With DFT-r2SCAN, we obtain for ZrV2Al5 (space group I4/mmm) (remark: metallic, and in good metals electrons carry most of the heat) a Pugh's ratio B/G of 1.31, a P-wave velocity VP of 6.91 km/s, a S-wave velocity VS of 4.25 km/s, an average speed of sound of 4.69 km/s, a Debye characteristic temperature of 558 K and a minimal lattice thermal conductivity (k_min) of 1.4 W/(m·K).
With DFT-r2SCAN, we obtain for La2Ag2Sn (space group No. 71) a width of the hyperbolic region of 0.00 eV and a mean interband ε″ (800–2500 nm) of 31.
Calculations on Sc3Mg2Ga4 (space group No. 12) with DFT-r2SCAN yield an unscreened intraband plasma energy of 3.58 eV, a lowest principal unscreened plasma frequency of 3.29 eV, a first (lowest) plasmon energy of 14.04 eV, a solar absorptivity of the opaque material of 43 %, a luminous transmittance of a 10 nm thick film of 26 % and a width of the hyperbolic region of 0.00 eV.
With DFT-r2SCAN, we obtain for a (110) slab of AgTeO2(NO3) (space group No. 60) (Ag-terminated, with 2 O beneath) a surface formation energy of 0.29 J/m^2.
With optB88-vdW, we obtain for a (001) slab of Ru5AuGa6 (space group No. 71) (6.4 Å thick film) (remark: doubtful: it includes the strain energy of another functional's geometry) a surface formation energy of 1.70 J/m^2.
With DFT-r2SCAN, we obtain for Hf5B6 (space group No. 65) a mass per unit volume of 11.97 g/cm^3, an energy above the convex hull of competing phases of 14 meV atom⁻¹, a cohesion energy of 7.16 eV atom⁻¹ and a density of states at the Fermi level of 0.31 per eV per atom.
With DFT-r2SCAN, we obtain for Mg3PbH2 (space group Cmcm) an average DOS within approximately ±0.4 eV of the Fermi level of 0.073 states/eV per atom, a G_VRH of 25.61 GPa, a VRH Young's modulus of 65.50 GPa, a polycrystalline Poisson's ratio ν (Hill average) of 0.279, a polycrystalline longitudinal elastic wave velocity vl of 4.139 km/s and a transverse elastic wave velocity in the polycrystal of 2.292 km/s.
Calculations on the (010) surface of KLiYF5 (space group P21/c) (ending in F over Li, from the bulk band edges) with DFT-HSE06 yield a surface ionization potential (IP) of 9.87 eV.
With DFT-r2SCAN, we obtain for Pt2Ga3 (space group P-3m1) an upper limit of the phonon spectrum of 239 cm⁻¹, an arithmetic mean of the phonon frequencies of 131 cm⁻¹, a Debye temperature θD from the average phonon frequency of 252 K, a maximum phonon gap of 26 cm⁻¹, a phonon zero-point energy EZP of 24.4 meV atom⁻¹ and a specific heat at constant volume at 298 K of 0.200 J g⁻¹ K⁻¹.
Calculations on Se-site F in Mg2SeS (space group No. 156) with r2SCAN with HSE06 band edges (remark: further charges may be stable) yield an ε(1+/1−) − Ev of 3.43 eV and an Ec − ε(1+/1−) of 0.43 eV.
Calculations on a (100) slab of Ba4As2O (space group No. 107) (5.1 Å thick film) with vdW-DF-cx yield a surface ionization potential (IP) of 1.49 eV.
Calculations on Y2CuZn2 (space group No. 71) with DFT-r2SCAN yield an unscreened intraband plasma energy of 3.73 eV, a lowest principal unscreened plasma frequency of 3.04 eV, a first (lowest) plasmon energy of 12.51 eV, a plasmonic FOM (−Re ε/Im ε) at 633 nm of 0.69, a solar absorptivity of the opaque material of 36 % and a luminous transmittance of a 10 nm thick film of 34 %.
Calculations on BaAgGaSn2 (space group No. 107) with DFT-r2SCAN yield a ΔHf of -0.46 eV atom⁻¹.
Calculations on Zr4N3H (space group No. 221) with DFT-r2SCAN yield a mass per unit volume of 7.03 g/cm^3, an energy above the convex hull of competing phases of 96 meV atom⁻¹, a cohesion energy of 6.46 eV atom⁻¹ and a density of states at the Fermi level of 0.41 per eV per atom.
Calculations on CrMn2Pt (space group No. 139) with DFT-r2SCAN yield a ΔHf of -0.44 eV atom⁻¹.
Calculations on CaPtO3 (space group No. 62) with DFT-r2SCAN yield an energy above hull (E_hull) of 52 meV atom⁻¹, a cohesion energy of 5.00 eV atom⁻¹, a mass per unit volume of 8.13 g/cm^3 and a ΔHf (incl. SOC) of -1.759 eV atom⁻¹.
Calculations on TaTi3CN (space group Imm2) with DFT-PBEsol yield a lowest Γ-point phonon frequency excluding acoustic modes (imaginary reported as negative) of 159.0 cm⁻¹.
With DFT-r2SCAN, we obtain for Ni4B2P (space group No. 62) a net magnetic moment μ of 0.00 μB per atom.
With DFT-r2SCAN, we obtain for MoPt2-type VPt2 an avg. on-site spring constant k of V of 139 N/m and an avg. on-site spring constant k of Pt of 198 N/m.
With DFT-r2SCAN, we obtain for Ti6CrSb2 (space group No. 189) a B0 of 109 GPa.
Calculations on La3NiSn3 (space group No. 12) with DFT-r2SCAN yield a per-atom electron population of the occupied Sn(5s) states of 1.4, a DOS-weighted average of E − EF over occupied Sn 5s states of -7.36 eV, a per-atom electron population of the occupied Sn(5p) states of 2.8 and a DOS-weighted average of E − EF over occupied Sn 5p states of -2.16 eV.
With DFT-r2SCAN, we obtain for Hf2MoIn (space group No. 123) (pressurized to 6 GPa) a cell parameter a of 3.411 Å, a lattice constant c of 6.575 Å, a mass per unit volume of 12.32 g/cm^3, a mean nearest-neighbour distance of 2.878 Å, a minimum first-shell coordination distance d_min of Mo of 2.835 Å and a maximum first-shell bond length around molybdenum of 2.835 Å.
Calculations on Mg2Cd3Se5 (space group No. 119) with r2SCAN and r2SCAN+rVV10 yield an electronic dielectric constant of 5.41, a lattice contribution to the permittivity ε_latt of 2.92, an index of refraction (n) of 2.33, a birefringence of 0.015, an optical reflectivity at photon energies below Eg of 0.159 and an electronic polarisability of 39.0 Å³ per formula unit.
With r2SCAN+D4, we obtain for H2S (space group No. 57) a net magnetic moment μ of 0.00 μB per atom.
With DFT-HSE06, we obtain for a (0001) slab of HoD3-type SmH3 (terminated by 3 H, with H beneath, from the bulk band edges) (remark: 4f levels left out) an E_vac − E_CBM of 4.33 eV.
Calculations on wurtzite InSb (space group No. 186) with r2SCAN+rVV10 yield a mh (∥ ab) of 0.43 m_0 and a hole effective mass along c of 0.65 m_0. Experiment gives InSb (phase not stated) a hole mass of 0.4 m_e (4 K).
With DFT-r2SCAN, we obtain for zinc-blende GeSi (space group No. 216) a volume of 21.3 A^3/atom.
Calculations on Al2(Se2O5)(SeO3)2 (space group No. 7) (for T = 300 K) with DFT-r2SCAN yield a single-grain lattice thermal conductivity κl (a axis, 100 nm grain) of 2.4 W/(m·K), a grain-interior phonon thermal conductivity parallel to b at 100 nm grain size of 2.0 W/(m·K) and a lattice contribution to the thermal conductivity along c within one grain of size 100 nm of 2.4 W/(m·K).
Calculations on MgRh5Al6 (space group No. 71) with DFT-r2SCAN yield a N_4d(EF) of Rh in states/(eV·Rh atom) of 0.40 and a N_3p(EF) of Al in states/(eV·Al atom) of 0.18.
With HSE12, we obtain for Zn2BC2 (space group I4/mmm) a second-order elastic constant C33 of 428.4 GPa, a second-order elastic constant C44 of 36.54 GPa, a polycrystalline Poisson's ratio ν (Hill average) of 0.404, a polycrystalline longitudinal elastic wave velocity vl of 5.799 km/s, a transverse elastic wave velocity in the polycrystal of 2.324 km/s and a Debye characteristic temperature from elastic data of 355.9 K.
With r2SCAN+rVV10, we obtain for amorphous Nb57Ti37Ta6 oxide (remark: a learned potential made the glass; this method failed its lab check; its conductivities tend to be low) a 100 K thermal conductivity by the Allen-Feldman (AF) method of 0.442 W/(m·K), a 150 K thermal conductivity by the Allen-Feldman (AF) method of 0.621 W/(m·K), a 200 K thermal conductivity by the Allen-Feldman (AF) method of 0.748 W/(m·K), a 250 K thermal conductivity by the Allen-Feldman (AF) method of 0.839 W/(m·K), a 400 K thermal conductivity by the Allen-Feldman (AF) method of 0.990 W/(m·K) and a 500 K thermal conductivity by the Allen-Feldman (AF) method of 1.04 W/(m·K).
With DFT-HSE06, we obtain for Zr5TiN6 (space group No. 174) (remark: doubtful: it includes the strain energy of another functional's geometry) a ΔHf of -1.52 eV atom⁻¹.